DFT results

| compound | symmetry | functional | remark | result |
|---|---|---|---|---|
| C12H12Br2Cl2CuN2 | P-1 | N12-SX | - | total magnetic moment 1.00 μB per formula unit |
| YNi5 | P6/mmm | PBEsol | - | magnetic moment 1.35 μB per formula unit |
| NdOs2B2 | Fddd | PBE | 4f moments left out | magnetic moment 0.00 μB per formula unit |
| tetragonal copper monoiodide | - | r2SCAN+D4 | - | total spin moment per formula unit 0.00 μB |
| Ta2Ir7B | C2/m | PBE | - | total magnetic moment per formula unit 0.00 μB |
| Zr7Zn | Fmm2 | PBEsol | - | magnetic moment 0.00 μB per formula unit |
| Mg2Nb3B4O3 | P-3m1 | PBE | - | total spin moment per formula unit 0.00 μB |
| CuAuBr4 | C2 | r2SCAN+D4 | - | magnetic moment per formula unit 0.00 μB |
| SrZrSi2O7 | P21/c | r2SCAN | - | total spin moment 0.00 μB/formula unit |
| Ni16Sn15WO48 | R3 | r2SCAN+U | - | magnetic moment per formula unit 0.00 μB |
| Sm2PdGa3 | Cm | r2SCAN | 4f moments left out | magnetic moment per formula unit 0.00 μB |
| ScAlB4 | P6/mmm | r2SCAN | - | total spin moment 0.00 μB per formula unit |
| BaNb2O4 | P63/mmc | r2SCAN | - | total magnetic moment per formula unit 0.00 μ_B |
| Cs2LiAlF6 | Fm-3m | r2SCAN | - | net moment 0.00 μB/formula unit |
| silver metasilicate | P212121 | r2SCAN | - | total magnetic moment per formula unit 0.00 μ_B |
| CuAu-ordered InGaSb2 | - | r2SCAN+rVV10 | - | total magnetic moment 0.00 μB/formula unit |
| Zr2Cu6P5 | R-3m | r2SCAN | - | magnetic moment 0.00 μB/formula unit |
| Zr5Ge3 | P63/mcm | r2SCAN | - | total magnetic moment 0.00 μB per formula unit |
| RbKMn2Cl6 | Cmmm | PBEsol | another spin order may be lower | magnetic moment per formula unit 10.0 μB |
| YNb2Pd9 | P4/mmm | r2SCAN | - | total magnetic moment per formula unit 1.25 μB |
| PbLaSnF7 | Cm | r2SCAN | - | magnetic moment 0.00 μB/formula unit |
| Li3Ni4O8 | P-1 | r2SCAN+U | the magnetic order is undecided | total magnetic moment 1.00 μB per formula unit |
| K2TlRuCl6 | P-1 | r2SCAN+rVV10 | - | net moment per formula unit 0.00 μB |
| Be3CdPo4 | I-42m | r2SCAN | - | total spin moment per formula unit 0.00 μB |